DFT results

We ran LDA on orthorhombic VTaO4 (Cmmm, orthorhombic) and found that its cell volume is 126.5 Å³ and its number of atoms in the cell is 12.

When monoclinic VLi5Si2O8 (C2, monoclinic) is calculated with r2SCAN+U, the cell volume (32 atoms) is 335.4 Å³.

When orthorhombic Rb2S (Pnma, orthorhombic) is calculated with r2SCAN, the cell volume (Z = 4) is 422.3 Å³.

We ran HSE06 on monoclinic CuCo2VZr2 (C2/m, monoclinic) and found that its cell volume (Z = 2) is 173.3 Å³.